First-principles data

At the r2SCAN+U level, Ba3Zr2VO9 (barium zirconium vanadium oxide) (space group C2/m) shows an elastic constant (C44) of 102 GPa, an elastic constant (C55) of 106 GPa, an elastic constant (C66) of 99.3 GPa, an elastic constant (C15) of 12.1 GPa, an elastic constant (C25) of 0.2 GPa and an elastic constant (C35) of 4.9 GPa. At the r2SCAN meta-GGA level, the Sc-Co-Ag compound Sc4Co3Ag (space group P4/mmm) shows an elastic constant (C11) of 178 GPa, an elastic constant (C12) of 48.1 GPa, an elastic constant (C13) of 60.0 GPa, an elastic constant (C33) of 156 GPa, an elastic constant (C44) of 52.4 GPa and an elastic constant (C66) of 55.1 GPa. At the r2SCAN meta-GGA level, CuZrTiS4 (copper zirconium titanium sulfide) (space group Imma) shows an elastic constant (C44) of 34.9 GPa, an elastic constant (C55) of 43.9 GPa and an elastic constant (C66) of 33.0 GPa. At the r2SCAN+rVV10 level, Ge2TeSe (space group Pm) shows an elastic constant (C46) of 7.7 GPa. At the r2SCAN+rVV10 level, GdPSeS3 (space group P2_1/m) shows an elastic constant (C44) of 8.3 GPa, an elastic constant (C55) of 13.6 GPa, an elastic constant (C66) of 5.5 GPa, an elastic constant (C15) of 6.2 GPa, an elastic constant (C25) of -0.6 GPa and an elastic constant (C35) of -0.3 GPa. According to r2SCAN meta-GGA, La2Si3O9 (space group P6_3/m) has an elastic constant (C11) of 110 GPa, an elastic constant (C12) of 39.6 GPa, an elastic constant (C13) of 32.0 GPa, an elastic constant (C33) of 109 GPa and an elastic constant (C44) of 25.7 GPa. According to r2SCAN meta-GGA, the Hf-Ti-Bi compound Hf2Ti3Bi2 (space group C2/m) has an elastic constant (C46) of 3.6 GPa. At the r2SCAN meta-GGA level, Sr2PdCu3As4 (strontium palladium copper arsenide) (space group P-4m2) shows an elastic constant (C11) of 123 GPa, an elastic constant (C12) of 60.4 GPa, an elastic constant (C13) of 68.5 GPa, an elastic constant (C33) of 130 GPa, an elastic constant (C44) of 45.1 GPa and an elastic constant (C66) of 28.1 GPa.